DFT results

r²SCAN run on Ni4AlSi2 [P21/m] finished: formation enthalpy = -0.51 eV/atom
PBEsol run on ZnPb4Se4Te [I4mm] finished: formation enthalpy = -0.41 eV/atom
r²SCAN run on NbNi8Pt3 [P3m1] finished: formation enthalpy = -0.17 eV/atom
r²SCAN run on Tb-Mg-Ni compound Tb2Mg3Ni2 [Cmmm] finished: formation enthalpy = -0.27 eV/atom
PBEsol run on barium molybdate(VI) (BaMoO4) [I4_1/amd] finished: formation enthalpy = -2.61 eV/atom; vs experimental value: BaMoO4 (I41/a): formation enthalpy = -1507.5 kJ/mol (298 K)
r²SCAN run on Cs2NaGaF6 [R-3m] finished: formation enthalpy = -3.07 eV/atom
r2SCAN+rVV10 run on cobalt tin arsenide Co2SnAs [P2_1/c] finished: formation enthalpy = -0.11 eV/atom
LDA run on sodium aluminum sulfide NaAlS2 [P-4m2] finished: formation enthalpy = -1.30 eV/atom
r2SCAN+rVV10 run on Al4SiO8 [P-1] finished: formation enthalpy = -3.27 eV/atom
PET-OMat-S (machine-learned potential) run on Ir-Ni-Cu compound IrNiCu5 [Cm] finished: formation enthalpy = 0.07 eV/atom
r²SCAN run on Fe2Co3NiCuTe [R-3m] finished: formation enthalpy = -0.11 eV/atom
LAK run on LaIrSiO [P4/nmm] finished: formation enthalpy = -2.04 eV/atom